Computed values

With DFT-r2SCAN, we obtain for CuSb₂S₄ (space group Fd-3m) a theoretical band-gap energy (incl. SOC) of 0.00 eV. With r2SCAN+rVV10, we obtain for HgP₂ (space group C2/m) a theoretical band-gap energy (incl. SOC) of 0.00 eV.